Calculated properties

formula & symmetry & case & theory & remark & result \\
\hline
tetragonal K$_{2}$NaPO$_{4}$ & I-4 & - & GGA-PBEsol & - & mean electron mass 0.49 m_e \\
C12H7CeN2O7 & Cc & - & r2SCAN+rVV10 & - & magnetisation 0.040 T \\
Mn3Ni5 & P4/mmm & - & r²SCAN & - & calculated band gap 0.00 eV \\
tetragonal TiNi$_{9}$Al$_{2}$ & P4/mmm & - & r²SCAN & - & nearest neighbours (Ni–Al) 2.48 Å; nearest neighbours (Ni–Ni) 2.49 Å; nearest neighbours (Ti–Ni) 2.51 Å \\
hexagonal Lu$_{6}$FeSb$_{2}$ & P-62m & - & r2SCAN+SOC & - & orbital moments (spins along a, Fe) 0.043 μB \\
trigonal Ti$_{3}$TaGe$_{2}$C$_{2}$ & P3m1 & - & r²SCAN & - & colour CIELAB (L*) 73; colour CIELAB (a*) 3; colour CIELAB (b*) -1; colour CIELAB (C*) 4 \\
cubic ScMgAu$_{2}$ & Fm-3m & - & r²SCAN & - & volume 18.3 Å³/atom \\
rhombohedral HfSnS$_{2}$ & R-3m & - & PET-MAD-S 1.6 (machine-learned potential) & - & lowest optical phonon at the zone centre (negative if imaginary) 32.00 cm⁻¹ \\
tetragonal LaIrP & I4$_{1}$md & - & r²SCAN & - & resistivity at 300 K (a) 100 μΩ cm; resistivity at 300 K (c) 100 μΩ cm \\
orthorhombic Sc$_{2}$Co$_{3}$Si$_{4}$ & Cmce & - & r²SCAN & - & mean Bader basin volume (Sc) 10.1 Å³; mean Bader basin volume (Co) 13.5 Å³; mean Bader basin volume (Si) 14.5 Å³ \\
tetragonal SrMgO$_{2}$ & P4/nmm & - & vdW-DF3-opt2 & - & lowest optical phonon at the zone centre (negative if imaginary) 63.53 cm⁻¹ \\
Ca2RhHfO6 & P21/c & - & r²SCAN & - & mean Bader charge (Ca) 1.60 e; mean Bader charge (Rh) 1.66 e; mean Bader charge (Hf) 2.64 e; mean Bader charge (O) -1.25 e \\
CeOsGe3 & I4mm & - & r²SCAN & - & states at Fermi level with spin-orbit coupling 0.58 per eV per atom \\
orthorhombic BaP$_{4}$Te$_{2}$ & Pnma & (101)-oriented surface, terminated by a half layer of Te over Ba, from the bulk band edges & r2SCAN+rVV10 & - & surface electron affinity 3.23 eV \\
rhombohedral Zn$_{3}$InAlO$_{6}$ & R3m & - & HSE06 & - & calculated band gap 3.11 eV \\
orthorhombic Sc$_{2}$ZrN$_{3}$ & Immm & - & r²SCAN & - & plasma energy (a) 5.7 eV; plasma energy (b) 5.7 eV; plasma energy (c) 5.5 eV \\
L12 Mn$_{3}$Ge & - & Co on the Ge site ($\mathrm{Co_{Ge}}$), on 1 of 8 sublattice sites & PBEsol+DMFT & - & largest lasting moment of a d shell in the paramagnet 2.970 μB; largest instantaneous moment of a d shell 3.285 μB \\
monoclinic bismuth orthoniobate & C2/c & - & GGA-PBEsol & - & hole mass (harmonic mean over directions) 0.687 m_e \\
triclinic BaAg$_{2}$CuV$_{2}$O$_{8}$ & P-1 & - & r²SCAN & - & field gradient Vzz (Ba) -9.96 ×10²¹ V/m²; field gradient's asymmetry (Ba) 0.19; quadrupole coupling size (Ba) 56.9 MHz; highest NQR line (Ba) 28.6 MHz \\
BaAlF5 & P21/c & F vacancy, site 4e at 0.43 0.62 0.45 & r2SCAN with HSE06 band edges & - & emission width at 300 K (hole capture at charge 0) 0.95 eV \\
orthorhombic Ni$_{5}$Ga$_{3}$Sn$_{2}$ & Cmcm & - & r²SCAN & - & interband ε2 (3 eV) 11; interband ε2 (5 eV) 12 \\
SrPb2UO8 & Cmmm & - & r²SCAN & - & energy above hull 112 meV/atom; cohesive energy 5.06 eV/atom; density 7.81 g/cm³; formation energy with spin-orbit coupling -2.073 eV/atom \\
K2NaIrF6 & I4/m & - & r²SCAN & - & r2SCAN gap without the coupling 2.97 eV \\
orthorhombic RbC$_{2}$N$_{2}$I$_{3}$ & Pmmn & - & r2SCAN+rVV10 & - & electrons per atom (filled shells, Rb 4p) 6.0; band centre from the valence band top (filled shells, Rb 4p) -9.52 eV; electrons per atom (filled shells, C 2p) 2.3; band centre from the valence band top (filled shells, C 2p) -3.99 eV; electrons per atom (filled shells, N 2p) 3.6; band centre from the valence band top (filled shells, N 2p) -3.63 eV \\
rhombohedral Y$_{4}$Ti$_{3}$GeO$_{14}$ & R-3m & - & r²SCAN & - & calculated band gap 3.24 eV \\
CuInSe$_{2}$(110)/Ge(110) interface & - & - & r2SCAN+rVV10 & - & work of separation 1.60 J/m²; shortest distance across 2.31 Å; interface dipole 0.00 eV \\
α-gallium mononitride & - & vacancy–C defect pair ($\mathrm{V_{Ga}}$–$\mathrm{C_{N}}$) & HSE06 & C_N–v_Ga(+4) can rearrange into a lower defect; C_N–v_Ga can rearrange into a lower defect & net spin moment (charge +4) 0 μB \\
Ag$_{3}$Sn(100)/CaNb$_{2}$O$_{4}$(010) interface & - & - & r2SCAN+rVV10 & - & shortest distance across 3.13 Å; interface dipole 2.24 eV \\
tetragonal WCr$_{3}$ & P4/mmm & - & r²SCAN & - & net moment 0.03 μB/atom \\
tetragonal NaSnTe$_{2}$ & I4/mcm & - & optB86b-vdW & doubtful: it includes the strain energy of another functional's geometry & energy of formation -0.46 eV/atom \\
hexagonal KNbSe$_{2}$ & P6$_{3}$/mmc & - & r2SCAN+rVV10 & - & calculated band gap 0.88 eV \\
monoclinic Ca$_{3}$OSe$_{2}$ & C2/c & - & r²SCAN & - & bulk modulus 52 GPa \\